Calculated properties

We ran r²SCAN+U on triclinic CoCuO7P2 (P1) and found that its cell volume is 120.7 Å³ and its number of formula units Z is 1.
When tetragonal Cs2H2Pt (I4/mmm) is calculated with GGA-PBEsol, the cell volume (10 atoms) is 248.9 Å³.
We ran r²SCAN+rVV10 on trigonal Cd2Cl2S (P-3m1) and found that its cell volume (5 atoms) is 113.7 Å³ and its volume per atom is 22.74 Å³.
When SrRh2SiGe (P4/nmm) is calculated with HSE, the cell volume is 178.8 Å³, the number of formula units Z is 2 and the volume per atom is 17.88 Å³.
When triclinic CuNb18O36Ti5 (P1) is calculated with r²SCAN+U, the cell volume is 787.8 Å³ and the number of formula units Z is 1.
When CaLa2VO6 (R-3) is calculated with r²SCAN, the cell volume (hexagonal axes) is 398.3 Å³ and the number of formula units Z is 3.
We ran GGA-PBE on PdPt5 (P-6m2) and found that its cell volume (Z = 1) is 93.97 Å³.
When rhombohedral Ba3O4Pt (R-3c) is calculated with PET-OMat-S (machine-learned potential), the cell volume (hexagonal axes, 48 atoms) is 962.7 Å³.